Simulation summary

[r2SCAN] Fe2 Ga1 Sc1 [#51]: hyperbolic bandwidth = 0.00 eV, absorptive part ε_2 of the interband dielectric function averaged from 800 to 2500 nm = 37
[r2SCAN] In1 Mn4 Zr5 [#123]: hyperbolic bandwidth = 0.00 eV, absorptive part ε_2 of the interband dielectric function averaged from 800 to 2500 nm = 43
[r2SCAN] Eu1 Si2 [#191]: hyperbolic bandwidth = 0.00 eV, absorptive part ε_2 of the interband dielectric function averaged from 800 to 2500 nm = 52
[r2SCAN] Cu1 In4 Mg1 [#140]: hyperbolic bandwidth = 0.00 eV, absorptive part ε_2 of the interband dielectric function averaged from 800 to 2500 nm = 74
[r2SCAN] Pd1 Ti4 Zn1 [#123]: hyperbolic bandwidth = 0.00 eV, absorptive part ε_2 of the interband dielectric function averaged from 800 to 2500 nm = 35
[r2SCAN] Ga3 La2 Ni4 Sn1 [#115]: hyperbolic bandwidth = 0.00 eV, absorptive part ε_2 of the interband dielectric function averaged from 800 to 2500 nm = 42
[r2SCAN] Sr3Au4Zn7 [C2/m]: hyperbolic bandwidth = 0.00 eV, absorptive part ε_2 of the interband dielectric function averaged from 800 to 2500 nm = 47
[r2SCAN+rVV10] CsTl4Sb2 [Cmmm]: hyperbolic bandwidth = 0.00 eV, absorptive part ε_2 of the interband dielectric function averaged from 800 to 2500 nm = 26
[r2SCAN] Al1 C2 Hf4 Sb1 [#187]: hyperbolic bandwidth = 0.00 eV, absorptive part ε_2 of the interband dielectric function averaged from 800 to 2500 nm = 37
[r2SCAN] N2 Sc3 [#166]: hyperbolic bandwidth = 0.02 eV, absorptive part ε_2 of the interband dielectric function averaged from 800 to 2500 nm = 19
[r2SCAN] B1 Cr2 [#140]: hyperbolic bandwidth = 0.00 eV, absorptive part ε_2 of the interband dielectric function averaged from 800 to 2500 nm = 39
[r2SCAN] Au5 H2 Rb7 [#71]: hyperbolic bandwidth = 0.00 eV, absorptive part ε_2 of the interband dielectric function averaged from 800 to 2500 nm = 6.9